BaCd2S3 (Cmmm)
functional: PBEsol
unit cell volume (12 atoms): 324.3 Å³

GaAl2P3 (C222)
functional: PET-OMAD-S (machine-learned potential)
unit cell volume: 488.5 Å³
number of atoms in the cell: 24

Sn₈GeSi (I4̄)
functional: HSE06
unit cell volume: 641.7 Å³
number of formula units Z: 2
volume per atom: 32.08 Å³

PbSc₂RuO₆ (lead scandium ruthenium oxide) (R3)
functional: PBEsol
unit cell volume (hexagonal axes, Z = 3): 374.3 Å³

Pb₃HgTe₄ (lead mercury telluride) (P4̄3m)
functional: GFN1-xTB (tight binding)
volume of the conventional unit cell (Z = 1): 333.6 Å³

MgAl2ZrO6 (R32)
functional: PBEsol
volume of the conventional unit cell (hexagonal axes, Z = 3): 282.2 Å³

hexagonal FeScO₃
functional: r²SCAN+U
unit-cell volume (Z = 6): 333.9 Å³
volume per atom: 11.13 Å³

Na₂BaO (sodium barium oxide) (P4/nmm)
functional: r²SCAN+rVV10
volume of the conventional unit cell (8 atoms): 229.0 Å³

CoNi₃Ge₂Si₂ (Pm)
functional: MS2
conventional cell volume (Z = 1): 98.76 Å³
volume per atom: 12.35 Å³

NbIrGe (niobium iridium germanide) (Pnma)
functional: r2SCAN
unit-cell volume (12 atoms): 187.1 Å³
volume per atom: 15.59 Å³

V₁₅Mn intermetallic (Cmmm)
functional: PBEsol
cell volume V: 407.5 Å³
number of atoms in the cell: 32

InGaSb₂ (indium gallium antimonide) (P3m1)
functional: PBE
unit-cell volume: 134.7 Å³
number of formula units Z: 1
volume per atom: 33.67 Å³

PdCd intermetallic (Pmma)
functional: PBEsol
volume of the unit cell: 66.07 Å³
number of formula units Z: 2

3C-SiC (F-43m)
functional: GFN1-xTB (tight binding)
unit cell volume (Z = 4): 90.17 Å³

ScCrN₂ (scandium chromium nitride) (C2/c)
functional: r²SCAN+rVV10
cell volume (32 atoms): 319.4 Å³

ordered W₀.₂₅Mo₀.₇₅N (C2/m)
functional: PET-OMAD-S (machine-learned potential)
unit cell volume: 157.3 Å³
number of atoms in the cell: 16